Computed values

formula	symmetry	case	theory	result
intermetallic CaAl₂	P6/mmm	-	r²SCAN, for the best-conducting or the mean polarisation	lowest plasmon energy ħω_p (highest-conductivity or averaged polarization) 13.26 eV
indium aluminum nitride In₂AlN₃	I4̄m2	+0.75% biaxial strain in the (001) plane	PET-OMat-S (machine-learned potential)	volume per atom 14.1 Å³ per atom